Zn3Te2Se (Cc), Se on Zn's site, site 4a at 0.03 0.42 0.02 / r2SCAN+rVV10 with HSE06 band edges (remark: further charges may be stable) / E_ZPL (hole capture, initial charge -2) 1.31 eV / E_rel (h⁺ capture at q = -2) 0.53 eV / mean energy of the phonons coupled to hole capture by a centre of charge -2 8 meV / S (Huang–Rhys, lower bound) for h⁺ capture at q = -2 69.4 / classical barrier ΔEb for non-radiative hole capture in the -2 charge state 0.29 eV / PL band maximum ħω_max for radiative capture of a VBM hole in charge state -2 0.78 eV
Ca4Cu8SnGeAs6 (I-42m) / PET-OMAD-S (machine-learned potential) / single-crystal elastic constant C44 30.33 GPa / Poisson's ratio (Hill) 0.326 / longitudinal sound velocity vl (polycrystalline) 4.481 km s⁻¹ / aggregate shear-wave velocity VS 2.276 km s⁻¹ / Debye temperature from elastic constants 292.3 K
CaCu6Al5 (Fddd) / r2SCAN / Cu 3d orbital occupancy per atom 9.7 / occupied Cu 3d band centre relative to EF -3.62 eV / Al 3p orbital occupancy per atom 2.7 / occupied Al 3p band centre relative to EF -3.52 eV
Sr2PdCuP2 (P-6m2) / r2SCAN / reflection dip wavelength λ_dip 720 nm / reflectivity at the dip wavelength 23 %
amorphous Sn58In24Mg18 oxide / r2SCAN+rVV10 (remark: a learned potential made the glass; this method failed its lab check; its conductivities tend to be low) / κAF at 100 K 0.441 W/mK / κAF at 150 K 0.599 W/mK / κAF at 200 K 0.710 W/mK / κAF at 250 K 0.787 W/mK / κAF at 400 K 0.907 W/mK / κAF at 500 K 0.943 W/mK
SnAs2Se4 (Cmcm) / r2SCAN / density of states at the Fermi energy including spin-orbit interaction 0.007 per eV per atom
Au5Ag4In3 (Cm), neutral vacant In site (next to 3 Ag, 3 Au and 6 In), 36-atom cell, from the pure elements / BLYP (remark: doubtful: it includes the strain energy of another functional's geometry) / E_form -0.59 eV
C8H12N2O4 (P-1) / HSE06 / theoretical direct band gap 4.70 eV / theoretical band-gap energy (incl. SOC) 4.68 eV
Ba4InSn (C2/c) / r2SCAN / mean Bader basin volume V_Bader of Ba 40.6 Å^3 / mean Bader basin volume V_Bader of In 60.8 Å^3 / mean Bader basin volume V_Bader of Sn 75.0 Å^3
C13H12N2O2 (P-1) / HSE06 / theoretical direct band gap 3.58 eV / theoretical band-gap energy (incl. SOC) 3.51 eV
La3MgAlS7 (P63), N on S's site, site 2b at 1/3 2/3 0.78 / r2SCAN with HSE06 band edges (remark: further charges may be stable) / ZPL energy for electron capture by the 0 charge state 2.97 eV / structural relaxation energy after a defect of charge 0 captures an electron 0.58 eV / average phonon energy ⟨ħω⟩ for electron trapping at a defect of charge 0 29 meV / lower-bound Huang-Rhys factor for capture of an electron by the defect with charge 0 20.0 / configuration-coordinate crossing-point barrier for electron capture by the 0 charge state 2.45 eV / luminescence band maximum for radiative capture of an electron by the defect with charge 0 2.38 eV
Mg3YLu2Ir2Au (Amm2) / PBEsol / theoretical energy gap 0.00 eV
BaSrPd4Sn2 (P-6m2) / r2SCAN / C_abs/V of a small sphere in water (400–700 nm) 35 μm²/μm³ / C_abs/V of a small sphere in water (700–1350 nm) 4.4 μm²/μm³
PbSnO3/K0.5Na0.5SbO3 heterojunction, coherently strained to (001)-oriented KTaO3 / a dielectric-dependent hybrid + spin-orbit coupling / VBO (PbSnO3 − K0.5Na0.5SbO3) 0.932 eV / theoretical band gap Eg of PbSnO3 3.18 eV / theoretical band gap Eg of K0.5Na0.5SbO3 1.95 eV
Zn2BeSe2Br2 (P-4m2) / a calculation of effective masses (r2SCAN on HSE06's structure, without spin-orbit coupling) / energy separation between the CBM and the opposite-spin conduction band edge 0.00 eV / interband spacing to the next-higher band at the electron band edge 0.86 eV / smallest energy separation to the next band among states near the valence band maximum 0.00 eV / hole effective mass in the lightest direction 0.83 mₑ / mh* along the heaviest direction 5.19 mₑ / energy separation between the VBM and the opposite-spin valence band edge 0.00 eV
BaCuPdF6 (C2) / r2SCAN+U / spin splitting between the valence band edges 0.29 eV / width of the fully spin-polarized energy window above the CBM 0.05 eV